With r2SCAN, we obtain for Mo1 Pt1 Rh2 [Amm2, orthorhombic] a shear modulus of 116 GPa, a Young's modulus of 308 GPa, a Poisson ratio of 0.32, a density of 14.3 g/cm³, a hydrostatic bulk modulus of 292 GPa and a universal anisotropy index of 0.12.

With PBEsol, we obtain for Mg2 Se2 Si1 Te2 [Fmm2, orthorhombic] a mean electronic relative permittivity of 6.062 and a long-wavelength refractive index (mean over directions) of 2.462.

With HSE06, we obtain for UCm₂N₄ [Pbam, orthorhombic] a calculated least direct gap of 2.66 eV and a calculated band gap with spin-orbit coupling of 2.06 eV.

Calculations on I1 Se1 Tl3 [P6₃/mmc, hexagonal] with r²SCAN+rVV10 shifted to the HSE06 gap yield a calculated onset above band gap of 0.03 eV, an onset of direct absorption at 10 per μm of 2.33 eV, a direct absorption at 589 nm of 4.9 per μm and an efficiency of an ideal solar cell 0.5 μm thick by direct absorption of 30.0 %.

Calculations on Bi2 Fe1 In1 O6 [Pc, monoclinic] with r²SCAN+U yield a calculated band gap of 2.50 eV.

With r²SCAN with HSE06 band edges, we obtain for a N substitutional on S (NS) in Cd2 Mg1 S3 [Imm2, orthorhombic] (on the 2b lattice site at 0, 0.5, 0.27) (remark: further charges may be stable) a zero phonon line (electron capture at charge 0) of 1.90 eV, a relaxation energy (electron capture at charge 0) of 0.54 eV, a mean phonon energy (electron capture at charge 0) of 32 meV, a lower bound on the Huang Rhys factor (electron capture at charge 0) of 16.9, a classical barrier to nonradiative capture (electron capture at charge 0) of 0.85 eV and an emission peak if radiative (electron capture at charge 0) of 1.36 eV.

Calculations on Co1 Nb1 Ta1 [Fmmm, orthorhombic] with HSE12s+SOC yield a density of states within about 0.2 eV of the Fermi level of 0.582 states/eV per atom.

With r2SCAN, we obtain for ordered SrAu₃Ge₀.₅Si₀.₅ [Pmmn, orthorhombic] a plasma frequency of 4.56 eV, a rms Fermi velocity of 6.93 ×10⁵ m/s, a resistivity times mean free path of 17.5 ×10⁻¹⁶ Ω m², a lowest plasma frequency of 3.87 eV, a highest plasma frequency of 5.32 eV and a resistivity times mean free path along best axis of 13.8 ×10⁻¹⁶ Ω m².

With r²SCAN+rVV10 with HSE06 band edges, we obtain for a film of Pm3̄m Pd₃Sn (110) on P2₁/c Ba₃As₁₄ (010) (remark: this method failed a lab check: a barrier's change between two metals on one substrate) an electron barrier of 1.18 eV and a hole barrier of 0.58 eV.

Calculations on Er1 Rb1 Sn1 Te3 [P2₁/m, monoclinic] with r²SCAN+rVV10 yield an electron density of states mass of 1.0 m_e, an effective density of conduction states at 300 K of 2.7e+19 per cm³, a distance to the next conduction band of 0.38 eV, a hole mass of 1.1 m_e, a hole density of states mass of 2.4 m_e and an effective density of valence states at 300 K of 9.2e+19 per cm³.

With PBEsol, we obtain for Sc4InN5 [I4/m] a static permittivity of 42.9.

Calculations on p-type carriers in reidite (ZrSiO₄) with HSE06 + spin-orbit coupling yield a Seebeck coefficient at 900 K (doping 1e+18 per cm³) of 847 μV/K, a Seebeck coefficient at 900 K (doping 1e+19 per cm³) of 649 μV/K, a Seebeck coefficient at 900 K (doping 1e+20 per cm³) of 450 μV/K and a Seebeck coefficient at 900 K (doping 1e+21 per cm³) of 256 μV/K.

Calculations on ordered Cd₀.₅Zn₀.₅Se [R3m, rhombohedral] (temp. 300 K) with r²SCAN+rVV10 yield a frequency below which heat is carried (50%) of 34 cm-1 and a frequency below which heat is carried (90%) of 85 cm-1.

With MACE-MPA-0 (machine-learned potential), we obtain for Al1 Au1 Ga2 Sb4 [C2/m, monoclinic] a lowest optical phonon at the zone centre (negative if imaginary) of 42.86 cm⁻¹.

With r2SCAN, we obtain for K3Ag2AuAs2 [P2/c] a mean electron mass of 0.26 electron masses.

With r2SCAN, we obtain for Ag6 O8 Se1 Si1 [I4₁/amd, tetragonal] a shear modulus of 24.4 GPa, a Young's modulus of 66.7 GPa, a Poisson ratio of 0.37, a density of 6.55 g/cm³, a hydrostatic bulk modulus of 82.5 GPa and a universal anisotropy index of 0.29.